tetragonal BaAg2Sn2 (space group I4/mmm) was studied in DFT-r2SCAN, where its conventional cell volume (10 atoms) equals 270.6 Å³.
Within DFT-PBEsol, rhombohedral NaSn2As2 (space group R-3m) is found to have a unit cell volume (hexagonal axes, Z = 3) of 381.9 Å³ and a volume per atom of 25.46 Å³.
tetragonal zinc telluride (ZnTe) (space group P42/mnm) was studied in HSEsol, where its unit cell volume equals 235.8 Å³ and its number of atoms in the cell equals 8.
Within MACE-MPA-0 (machine-learned potential), Hf2Zr2SnO10 (space group R-3m) is found to have a conventional cell volume (hexagonal axes, Z = 3) of 502.0 Å³.